Li2FeP4O12 (Pc, No. 7), element: Li | HSE06 | average lithium binding energy 5.01 eV | average potential vs. Li metal for complete Li removal 5.01 V | Li-induced volumetric strain with respect to the empty framework 9.2 % | energy of the fully Li-extracted structure relative to competing phases 118 meV per atom | theoretical energy gap E_g of the framework with all Li atoms removed 1.53 eV